Simulation summary

| compound | space group | functional | result |
|---|---|---|---|
| MoTiN2 | No. 25 | PBEsol | cell volume V 38.33 Å³; number of formula units Z 1 |
| Cs4AlNbBr12 | R-3m | optB88-vdW | volume of the unit cell (hexagonal axes) 1852 Å³; number of atoms in the cell 54; volume per atom 34.29 Å³ |
| FePbIO6 | No. 149 | r2SCAN | cell volume 126.9 Å³; number of formula units Z 1 |
| vanadium ditelluride | No. 164 | r2SCAN+rVV10 | unit cell volume 77.31 Å³; number of atoms in the cell 3 |
| PbPd3 | No. 221 | LAK | unit cell volume 74.16 Å³; number of formula units Z 1; volume per atom 18.54 Å³ |
| MgCu2Cl4 | No. 111 | PET-OMAD-S (machine-learned potential) | unit cell volume (Z = 1) 150.1 Å³ |
| SrCaAuSb | F-43m | LDA | unit cell volume (Z = 4) 418.2 Å³ |
| Ag4Mg6La | No. 187 | r2SCAN | volume of the conventional unit cell 237.6 Å³; number of formula units Z 1 |
| Rb2Cs2TeHI | No. 44 | PBEsol+D3(BJ) | unit cell volume 551.5 Å³; number of atoms in the cell 14; volume per atom 39.40 Å³ |
| calcium orthovanadate | No. 12 | r2SCAN | unit-cell volume 336.4 Å³; number of formula units Z 2; volume per atom 12.94 Å³ |
| BaSbAsP | No. 8 | r2SCAN0 | unit cell volume (16 atoms) 473.0 Å³ |
| U2W | I4/mmm | PET-MAD-S 1.6 (machine-learned potential) | volume of the unit cell (Z = 2) 111.1 Å³ |
| HgMgGeSiAsP3 | No. 1 | r2SCAN+rVV10 | volume of the unit cell 176.1 Å³; number of formula units Z 1; volume per atom 22.01 Å³ |
| Bi3ZnMg3K | No. 160 | r2SCAN | cell volume (hexagonal axes, Z = 3) 748.1 Å³ |
| W2Si | P-31m | PBEsol | volume of the conventional unit cell 157.4 Å³; number of formula units Z 3 |
| NiPtCo2 | No. 65 | PBE | conventional cell volume (8 atoms) 98.45 Å³ |